Calculated properties

compound	symmetry	case	functional	remark	ΔHf [eV/atom]	lab value
ottemannite Sn2S3	Pnma	-	MS2	-	-0.48	formation enthalpy = -263.6 kJ/mol (orthorhombic, 298 K)
CHfN₂Ta₂	No. 71	-	optB88-vdW	-	-1.22	-
SrMg3SiN4	I41/a	-	DFT (LDA)	-	-1.29	-
CoMgPtSi₂	No. 12	1/1 superlattice	hybrid DFT (HSE06)	doubtful: it includes the strain energy of another functional's geometry	-0.41	-
YInGa	P3m1	-	DFT (r2SCAN)	doubtful: it relaxed to a cell whose proportions differ from the given one's by over 8%	-0.62	-
H-type La₂O₇Si₂	-	-	DFT (r2SCAN)	-	-3.47	-
C₃Mo₃NbTa₂	No. 156	-	hybrid DFT (HSE06)	doubtful: it includes the strain energy of another functional's geometry	-0.45	-
Fe3Pt4Ga	Pmmm	-	DFT (r2SCAN)	-	-0.40	-
Ge₂SSe	No. 2	-	r2SCAN+rVV10	-	-0.24	-
HfNbAs2Te2	Imm2	-	DFT (r2SCAN)	-	-0.71	-
La4FeSb2S10	Pbcm	-	DFT (PBEsol)	-	-1.46	-
O₆SrTa₂	No. 62	-	r2SCAN+D4	-	-3.33	-